Q: What does r2SCAN give for Li8GeO3N2 [I-4m2, #119]?
A: The unit cell volume (28 atoms) is 235.2 Å³.